RuIr3 (space group I4/mmm) / optPBE-vdW / cell volume V: 116.1 Å³ / number of formula units Z: 2
TiSHI (space group R3m) / r2SCAN+D3(BJ) / cell volume V (hexagonal axes, Z = 3): 207.6 Å³
Li2MgCdSb2 (space group P-4m2) / r2SCAN+D3(BJ) / unit cell volume: 144.3 Å³ / number of formula units Z: 1
InGaP2 (space group P4/mmm) / PBEsol / cell volume V: 74.18 Å³ / number of formula units Z: 1
barium hexafluorostannate (space group R-3) / r2SCAN / cell volume (hexagonal axes): 350.6 Å³ / number of atoms in the cell: 24
La2Sb (space group I4/mmm) / r2SCAN / volume of the unit cell: 396.5 Å³ / number of atoms in the cell: 12
Cs3RbCu2P2 (space group Pm) / rev-vdW-DF2 / cell volume V: 259.2 Å³ / number of formula units Z: 1 / volume per atom: 32.40 Å³
ReTeSe (space group F-43m) / r2SCAN+rVV10 / unit cell volume (48 atoms): 1073 Å³ / volume per atom: 22.36 Å³